DFT results

| Compound | Symmetry | Case | Theory | Remark | Result |
|---|---|---|---|---|---|
| LaSn3(110) (Pm-3m)/Zn2SnO4(010) (Imma) [spinel (110)] interface | - | - | r2SCAN+rVV10 | this method failed a lab check: work of separation | ideal work of separation 2.63 J/m2 |
| orthorhombic ScRu2B3 | Cmcm | - | r²SCAN | - | Sc 3d orbital occupancy per atom 1.8; centre of gravity of the occupied Sc 3d states with respect to the Fermi energy -3.15 eV; Ru 4d orbital occupancy per atom 7.2; centre of gravity of the occupied Ru 4d states with respect to the Fermi energy -3.56 eV; B 2p orbital occupancy per atom 2.5; centre of gravity of the occupied B 2p states with respect to the Fermi energy -5.29 eV |
| P63/mmc MoSe2(0001) on P21/m PbTi3O7(001) | - | - | r2SCAN+rVV10 with HSE06 band edges | - | VBO (film − the substrate) 1.71 eV; CBO (film − the substrate) -0.178 eV |
| ternary skutterudite Rh2Ge3Se3 | R-3 | (01-12) surface, ending in 2 Ge over 2 Se, from the bulk band edges | r²SCAN | - | surface ionisation energy 4.73 eV |